[DFT (r2SCAN)] tetragonal Mg1 Pd4 Sb3 Sr2 in No. 115: volume of the unit cell (Z = 1) = 228.2 Å³
[MACE-MPA-0 (machine-learned potential)] monoclinic Cl2 O2 Sr2 Zn1 in No. 12: cell volume V = 295.3 Å³, number of atoms in the cell = 14